Simulation summary

[r2SCAN+U] monoclinic iron(III) oxide (C2/m, No. 12): energy gain of noncollinear order over the lowest collinear state = 0.0 meV per magnetic atom, energy lowering due to spin noncollinearity with the structure frozen = 0.0 meV per magnetic atom, energy gain of noncoplanar order over the lowest coplanar or collinear state = 0.0 meV per magnetic atom, stabilisation energy of the lowest-energy order found (collinear or non-collinear) with respect to the candidate's own magnetic order = 0.0 meV per magnetic atom, net magnetisation per magnetic atom with non-collinear spins allowed = 0.00 μ_B, magnetisation with non-collinear order allowed = 0.00 T
[r2SCAN+U] monoclinic Fe₄MgMnO₈ (C2/m, No. 12): energy gain of noncollinear order over the lowest collinear state = 0.0 meV per magnetic atom, energy lowering due to spin noncollinearity with the structure frozen = 0.0 meV per magnetic atom, energy gain of noncoplanar order over the lowest coplanar or collinear state = 0.0 meV per magnetic atom, stabilisation energy of the lowest-energy order found (collinear or non-collinear) with respect to the candidate's own magnetic order = 0.0 meV per magnetic atom, net magnetisation per magnetic atom with non-collinear spins allowed = 1.00 μ_B, magnetisation with non-collinear order allowed = 0.39 T